silver gold fluoride AgAu2F8 [C2]
functional: HSE06
size of the largest magnetic moment inside any silver atomic sphere: 0.63 μ_B

F-43m ZnS(110) on R-3 Y6WO12(01-12)
functional: r2SCAN+rVV10
W_sep: 1.43 J m-2
shortest distance across the interface: 1.96 Å
interface dipole potential step ΔV: 3.24 eV

rubidium potassium chromium fluoride RbK2CrF8 [P2/m]
functional: r2SCAN+U
energy above the convex hull: 24 meV/atom
ρ_calc: 3.12 g/cm3

yttrium technetium oxide Y5Tc2O12 [C2/m]
functional: r2SCAN
avg. spin mag. moment per Tc (own + induced): 1.59 μ_B